First-principles data

Compound & Space group & Method & Result \\
\hline
Mg3ZnO4 & P4/mmm & DFT (PBEsol) & cell volume V 75.57 Å³; number of formula units Z 1; volume per atom 9.446 Å³ \\
GeRaTe$_{4}$Tl$_{2}$ & P$\bar{4}$2$_{1}$c & r2SCAN meta-GGA & cell volume V 589.1 Å³; number of atoms in the cell 16; volume per atom 36.82 Å³ \\
GeMg$_{4}$Si & R$\bar{3}$m & DFT (PBEsol) & cell volume V (hexagonal axes) 382.6 Å³; number of formula units Z 3 \\
BaFe$_{2}$Se$_{4}$ & I4/m & HSE06 hybrid DFT & cell volume V (Z = 2) 381.4 Å³; volume per atom 27.24 Å³ \\
As$_{2}$HfIr$_{2}$Zr & P$\bar{4}$m2 & DFT (PBEsol) & cell volume V 112.3 Å³; number of formula units Z 1 \\
Cl$_{8}$CrTl$_{5}$ & Cmmm & r2SCAN+U+rVV10 & cell volume V (Z = 2) 961.5 Å³; volume per atom 34.34 Å³ \\
In$_{2}$O$_{8}$SbTa & Cm & DFT (PBEsol) & cell volume V 308.2 Å³; number of formula units Z 2 \\
H$_{3}$Mo$_{16}$Ta$_{2}$Te$_{24}$ & P$\bar{1}$ & r2SCAN meta-GGA & cell volume V (45 atoms) 1119 Å³; volume per atom 24.86 Å³ \\
lanthanum iodide & P6$_{3}$/m & DFT-LDA & cell volume V (Z = 2) 297.7 Å³; volume per atom 37.21 Å³ \\
AuBaGe & P2$_{1}$3 & r2SCAN meta-GGA & cell volume V (12 atoms) 334.3 Å³; volume per atom 27.86 Å³ \\
TaMo & Fd-3m & DFT (PBEsol) & cell volume V (Z = 8) 261.3 Å³ \\
Co$_{3}$FeGe & Cmcm & r2SCAN+rVV10 & cell volume V (Z = 4) 226.4 Å³; volume per atom 11.32 Å³ \\